DFT results

Formula & Symmetry & System & Theory & Remark & Result \\
\hline
Y$_2$ScInN$_4$ & P4mm, #99 & biaxial ε$_∥$ = +1%, (001) plane & DFT-PBEsol & - & total energy per atom referenced to zero strain 2.440 meV atom⁻¹; mean in-plane stress (negative in compression) 3.096 GPa \\
rock-salt TiN & Fm$\bar{3}$m, #225 & biaxial ε$_∥$ = -2%, (111) plane & MEAM (force field) & - & total energy per atom referenced to zero strain 15.89 meV atom⁻¹; mean in-plane stress (negative in compression) -13.88 GPa \\
chalcopyrite AgGaS$_2$ & - & [001] axis strained uniaxially by -1.5% & DFT-r2SCAN & - & total energy per atom referenced to zero strain 0.477 meV atom⁻¹; uniaxial stress (tension positive) -0.472 GPa \\
Si$_2$CGe & Pmc2$_1$, #26 & biaxial ε$_∥$ = -1.5%, (100) plane & CHGNet 0.3.0 (machine-learned potential) & doubtful: it relaxed to a cell whose proportions differ from the given one's by over 8% & total energy per atom referenced to zero strain 3.591 meV atom⁻¹; mean in-plane stress (negative in compression) -2.767 GPa \\
orthorhombic CdP$_2$ & - & [010] axis strained uniaxially by -0.5% & PBEsol+D3(BJ) & - & total energy per atom referenced to zero strain 0.120 meV atom⁻¹; uniaxial stress (tension positive) -0.287 GPa \\
ScNiAl$_2$ & Cmcm, #63 & [100] axis strained uniaxially by +1.2% & PET-OMAD-S (machine-learned potential) & - & total energy per atom referenced to zero strain 0.625 meV atom⁻¹; uniaxial stress (tension positive) 1.079 GPa \\
wurtzite ZnS & - & strained +3% in shear between [0001] and [11$\bar{2}$0] & DFT-r2SCAN & - & total energy per atom referenced to zero strain 1.590 meV atom⁻¹; τ$_{shear}$ 0.885 GPa \\
InGa$_3$P$_2$Sb$_2$ & P$\bar{4}$m2, #115 & biaxial ε$_∥$ = -2%, (001) plane & DFT-r2SCAN & - & total energy per atom referenced to zero strain 6.921 meV atom⁻¹; mean in-plane stress (negative in compression) -2.209 GPa \\